Computed values

Crystal; Theory; Interlayer distance at the interface [Å]
β-YF3-type YF3(001) with a RuAl(110) overlayer; r2SCAN+rVV10; 1.97
CuAu(101) on Cu2O(111) (cuprite structure); r2SCAN+rVV10; 1.91